CdFeF4 (space group Pmn21, #31); r2SCAN+U; unit-cell volume: 164.3 Å³; number of formula units Z: 2; volume per atom: 13.69 Å³
antifluorite rubidium sulfide (space group Fm-3m, #225); optB88-vdW; cell volume: 462.8 Å³; number of atoms in the cell: 12; volume per atom: 38.56 Å³
Pt5Pd4 (space group Immm); EAM (force field); unit-cell volume (18 atoms): 266.1 Å³
La2Ti2O7 (space group P21); r2SCANh; unit cell volume (Z = 4): 556.6 Å³